the zinc-blende ZnTe(110) surface (ZnTe termination above ZnTe) was studied in r2SCAN+rVV10, where its vertical relaxation of surface zinc (negative towards the centre of the slab) equals -0.54 angstrom and its vertical relaxation of surface tellurium (negative towards the centre of the slab) equals 0.20 angstrom. the Nb₂MgO₄(110) surface [Pbcm, orthorhombic] (Nb₂O termination above 3 O) was studied in r²SCAN, where its vertical relaxation of surface oxygen (negative towards the centre of the slab) equals -0.18 angstrom and its vertical relaxation of surface niobium (negative towards the centre of the slab) equals 0.05 angstrom. the Ge₄Se₃S(1̄12) surface [P1̄, triclinic] (2 Se termination above Se) was studied in r2SCAN+rVV10, where its vertical relaxation of surface selenium (negative towards the centre of the slab) equals 0.07 angstrom. Within r²SCAN, the ZrAg₆F₁₂(101̄1) surface [R3̄, rhombohedral] (F termination above AgF) is found to have a vertical relaxation of surface fluorine (negative towards the centre of the slab) of -0.14 angstrom. Within r²SCAN, the Ir₃ScB₄(0001) surface [P6₃/m, hexagonal] (half a plane of B termination above ScIr₃B₃) is found to have a vertical relaxation of surface boron (negative towards the centre of the slab) of -0.47 angstrom. Within r²SCAN, the (110) surface of HgCd2O3 [Imm2] (ending in half a plane of Hg over O) is found to have a vertical relaxation of surface mercury (negative towards the centre of the slab) of -1.13 angstrom. Within r²SCAN, the IrNb₃(110) surface [Pm3̄n, cubic] (half a plane of Nb termination above Nb and Ir) is found to have a vertical relaxation of surface niobium (negative towards the centre of the slab) of -0.25 angstrom. the indium(I) tetrafluoroborate(001) surface [Pnma, orthorhombic] (F termination above F and In) was studied in r²SCAN, where its vertical relaxation of surface fluorine (negative towards the centre of the slab) equals -0.05 angstrom. Within r²SCAN, the (010) surface of Ca2IrO4 [Cmmm] (ending in half a plane of IrO2 over O) is found to have a vertical relaxation of surface oxygen (negative towards the centre of the slab) of -0.03 angstrom and a vertical relaxation of surface iridium (negative towards the centre of the slab) of -0.12 angstrom. the LiBrO₄·H₂O(101̄) surface [C2/c, monoclinic] (O termination above BrO₂H) was studied in r²SCAN, where its vertical relaxation of surface oxygen (negative towards the centre of the slab) equals -0.14 angstrom. Within r²SCAN, the In₂Pd₈Se(101) surface [P4/mmm, tetragonal] (half a plane of Pd termination above Pd and Pd) is found to have a vertical relaxation of surface palladium (negative towards the centre of the slab) of -0.26 angstrom. The (001) surface of Pr(HF)(BF4)2F [P21/m] (ending in half a plane of F over F) was studied in r²SCAN, where its vertical relaxation of surface fluorine (negative towards the centre of the slab) equals 0.62 angstrom. Within r2SCAN+rVV10, the (100) face of lecontite (NH₄NaSO₄·2H₂O) (O (out of NaO) termination above half a plane of H, Na (out of NaO), O, NH₃SO, H₂O₃, 2 H, 2 H, H₂O₃, NH₃SO, O, NaO, 2 H, NaO and O) is found to have a vertical relaxation of surface oxygen (negative towards the centre of the slab) of -0.52 angstrom. The (013) surface of Ba2La(CO3)3F [P21/m] (ending in F over 4 O) was studied in r²SCAN, where its vertical relaxation of surface fluorine (negative towards the centre of the slab) equals -0.44 angstrom. Within r²SCAN, the (001) surface of BaAg2As2 [I4/mmm] (ending in half a plane of Ba over As) is found to have a vertical relaxation of surface barium (negative towards the centre of the slab) of -0.39 angstrom. the BaSi₆N₈(010) surface [Imm2, orthorhombic] (2 N termination above N) was studied in r²SCAN, where its vertical relaxation of surface nitrogen (negative towards the centre of the slab) equals -0.13 angstrom. the Pt₂PdY(111) surface [P4/mmm, tetragonal] (Pt2PdY termination above Pt2PdY) was studied in r²SCAN, where its vertical relaxation of surface platinum (negative towards the centre of the slab) equals -0.08 angstrom, its vertical relaxation of surface yttrium (negative towards the centre of the slab) equals 0.06 angstrom and its vertical relaxation of surface palladium (negative towards the centre of the slab) equals -0.02 angstrom. Within r2SCAN+rVV10, the Sb₂TeSe₅(100) surface [Cmcm, orthorhombic] (half a plane of Sb₂TeSe₅ termination above Sb₂TeSe₅) is found to have a vertical relaxation of surface antimony (negative towards the centre of the slab) of 0.17 angstrom and a vertical relaxation of surface tellurium (negative towards the centre of the slab) of 0.11 angstrom. Within r²SCAN, the NbCa₇Si₂N₉(111) surface [P2₁/m, monoclinic] (N termination above 5 Ca) is found to have a vertical relaxation of surface nitrogen (negative towards the centre of the slab) of -0.10 angstrom. Within r2SCAN+rVV10, the (013) surface of DySBr [Pmmn] (ending in Br over half a plane of S, Dy and Br) is found to have a vertical relaxation of surface bromine (negative towards the centre of the slab) of -0.07 angstrom. The (120) face of smirnite (Bi₂O₅Te) (Te termination above BiO) was studied in r2SCAN+rVV10, where its vertical relaxation of surface tellurium (negative towards the centre of the slab) equals -0.38 angstrom. Within r²SCAN, the LaAgSe₂O₈(001) surface [P1̄, triclinic] (O termination above O and O) is found to have a vertical relaxation of surface oxygen (negative towards the centre of the slab) of -0.24 angstrom. the AgBaP(0001) surface [P6₃/mmc, hexagonal] (half a plane of Ba termination above AgP) was studied in r2SCAN+rVV10 (remark: The ionisation energy lies outside the usual range, so it may be wrong), where its vertical relaxation of surface barium (negative towards the centre of the slab) equals -0.36 angstrom. The (001) surface of Ba2TaO5 [Pnma] (ending in Ba over O) was studied in r²SCAN, where its vertical relaxation of surface barium (negative towards the centre of the slab) equals -0.24 angstrom.